Task: estimate the r²SCAN+rVV10 result for InAl<sub>4</sub>Sb<sub>5</sub> [Imm2, No. 44] (600 K).
Answer: upper cut-off frequency enclosing 50% of the integrated spectral thermal conductivity κ(ω) for 100 nm grains 62 1/cm and upper cut-off frequency enclosing 90% of the integrated spectral thermal conductivity κ(ω) for 100 nm grains 115 1/cm

Task: estimate the DFT-r2SCAN result for Sr<sub>3</sub>Ru<sub>4</sub>Ge<sub>4</sub> [I-43m, No. 217].
Answer: absorptive part of the interband relative permittivity at 3 eV 12 and absorptive part of the interband relative permittivity at 5 eV 9.0

Q: What does r²SCAN with HSE06 band edges give for a Zn vacancy (V<sub>Zn</sub>) in ZnRhF<sub>5</sub> [C2/c, No. 15] (remark: further charges may be stable)?
A: The trap level E<sub>t</sub> − E<sub>v</sub> (-1/-2) is 1.97 eV and the trap depth E<sub>c</sub> − E<sub>t</sub> (-1/-2) is 1.26 eV.

Q: What does r²SCAN+rVV10 give for Tl<sub>3</sub>Bi<sub>2</sub>Cl<sub>9</sub> [P321, No. 150]?
A: The per-atom electron population of the occupied Tl(6s) states is 2.0, the centroid of the occupied Tl 6s PDOS (E<sub>VBM</sub> = 0) is -3.60 eV, the per-atom electron population of the occupied Tl(6p) states is 0.6, the per-atom electron population of the occupied Bi(6s) states is 2.0, the centroid of the occupied Bi 6s PDOS (E<sub>VBM</sub> = 0) is -9.07 eV and the per-atom electron population of the occupied Bi(6p) states is 1.9.

Q: What does DFT-r2SCAN give for AgHfF<sub>5</sub> [Immm, No. 71]?
A: The average Ag Bader charge is 0.84 e, the average Hf Bader charge is 2.92 e and the average F Bader charge is -0.75 e.

Q: What does DFT-HSE06 give for TaNbNiSi<sub>2</sub> [Cm, No. 8]?
A: The calculated bandgap energy is 0.0 eV.

Q: What does HSE06 + spin-orbit coupling give for an AlGaN (Al content 18.75%)/aluminum nitride heterostructure on a (0001) Al<sub>0.1875</sub>Ga<sub>0.8125</sub>N substrate?
A: The conduction band offset (AlN relative to Al<sub>0.1875</sub>Ga<sub>0.8125</sub>N) is 1.14 eV, the calculated bandgap of Al<sub>0.1875</sub>Ga<sub>0.8125</sub>N is 3.60 eV and the calculated bandgap of AlN is 5.18 eV.

Task: estimate the HISS result for GdCo<sub>2</sub>Si<sub>2</sub> [I4/mmm, No. 139].
Answer: electronic density of states near the Fermi level (within about 0.4 eV) 0.212 states/eV per atom and highest spin moment of any atom 7.136 μB

Task: estimate the DFT-r2SCAN result for Mg<sub>2</sub>VN<sub>3</sub> [Cmc2<sub>1</sub>, No. 36].
Answer: maximum squared thickness-shear coupling factor 21.9 %, maximum e<sub>31</sub>,f 2.05 C/m2 and maximum harvesting FOM (e<sub>31</sub>,f)²/(ε_0ε_r) 28.1 GPa

Q: What does GLLB-SC give for α-germanium(II) telluride [R3m, No. 160] ((10-10) biaxial strain, ε<sub>∥</sub> = -2.4%, ε<sub>⊥</sub> = 0)?
A: The calculated minimum vertical band gap is 0.790 eV.

Q: What does r²SCAN+rVV10 give for ThNF (thorium nitride fluoride) [R-3m, No. 166]?
A: The volume per atom is 16 Å³/atom.

Task: estimate the r²SCAN+rVV10 result for titanium dioxide (110) (P4<sub>2</sub>/mnm) grown on yttrium platinum antimonide (110).
Answer: interface separation energy 1.43 J m⁻², d<sub>min</sub> (film–substrate) 2.12 angstrom and interfacial dipole 1.30 eV

Task: estimate the r²SCAN+U result for Mn<sub>3</sub>CrP<sub>6</sub>Te<sub>2</sub>O<sub>24</sub> [P1, No. 1].
Answer: ratio of bulk modulus to shear modulus 1.48, longitudinal sound velocity 4.62 km s⁻¹, shear-wave speed c<sub>s</sub> 2.76 km s⁻¹, average sound speed v<sub>avg</sub> 3.05 km s⁻¹, Debye temperature 388 K and theoretical minimum κ<sub>L</sub> 1.0 W/(m K)

Task: estimate the DFT-r2SCAN result for TiIrCuAl [F-43m, No. 216].
Answer: volume per atom 14 Å³/atom

Task: estimate the DFT-r2SCAN result for Ba<sub>3</sub>MgRu<sub>2</sub>O<sub>9</sub> [P-3m1, No. 164] (600 K).
Answer: 100 × F<sub>cubic</sub>/F<sub>harmonic</sub> at classical thermal displacements 21, percentage share of four-phonon interactions in the scattering of heat-conducting phonons 9 and percent of lattice heat conduction due to interband phonon tunneling 14

Experimentally, LaP (Fm-3m) has a bulk modulus of 67 GPa.
Task: estimate the r²SCAN+rVV10 result for rock-salt lanthanum monophosphide.
Answer: bulk modulus B<sub>0</sub> 78 GPa

Q: What does DFT-r2SCAN give for MgHfNi<sub>2</sub> [P4/mmm, No. 123]?
A: The density of states at the Fermi level with spin-orbit coupling is 0.60 per eV per atom and the spin-orbit-corrected cohesive energy E<sub>coh</sub> is 4.53 eV atom⁻¹.

Task: estimate the DD-RSH-CAM result for Li at the Be position (Li<sub>Be</sub>) in BeGeN<sub>2</sub> [Pna2<sub>1</sub>, No. 33] (remark: further charges may be stable).
Answer: acceptor ionization energy (0/-1) 0.94 eV and trap depth E<sub>c</sub> − E<sub>t</sub> (0/-1) 4.74 eV

Task: estimate the PET-MAD-S 1.6 (machine-learned potential) result for CsIF [I4/mmm, No. 139].
Answer: lowest Γ-point phonon frequency excluding acoustic modes (imaginary reported as negative) 24.74 1/cm

Q: What does DFT-r2SCAN give for TmZn<sub>5</sub> [P6<sub>3</sub>/mmc, No. 194]?
A: The Fermi-level density of states is 0.24 per eV per atom.

Task: estimate the r²SCAN+rVV10 result for Pb<sub>3</sub>Bi<sub>2</sub>Se<sub>6</sub> [R-3m, No. 166].
Answer: per-atom electron population of the occupied Se(4p) states 4.6 and centroid of the occupied Se 4p PDOS (E<sub>VBM</sub> = 0) -2.41 eV

Q: What does G₀W₀@r²SCAN, before the exciton give for CaTiGeO5 [C2/c]?
A: The calculated G₀W₀ quasiparticle gap (excitonic effects neglected) is 5.01 eV.

Task: estimate the DFT-HSE06 result for the (100) surface of AgAuF4 [I4/mcm] (ending in 2 F over AgAu, from the bulk band edges).
Answer: valence band maximum below the vacuum level 8.2 eV

Q: What does DFT-HSE06 give for La<sub>6</sub>CO<sub>5</sub> [C2/m, No. 12]?
A: The calculated bandgap energy is 0.0 eV.